| Compound | Symmetry | System | Functional | Result |
|---|---|---|---|---|
| CuPN2 | I-42d | -2.4% uniaxial strain along [001] | HSE | computed smallest direct gap 3.757 eV; median energy of the optical transitions 10.17 eV; energy relative to the unstrained cell 3.611 meV/atom; uniaxial stress, positive in tension -4.785 GPa |
| KCaAs | P4/nmm | (100) surface, 12.7 Å film | r²SCAN | computed smallest direct gap 1.386 eV |
| tetragonal Hf2Pt2AlSb | I-42d | - | r²SCAN+D3(BJ) | computed smallest direct gap 1.173 eV |
| rhombohedral GaAl4P2As3 | R3m | - | HSE | computed smallest direct gap 2.480 eV |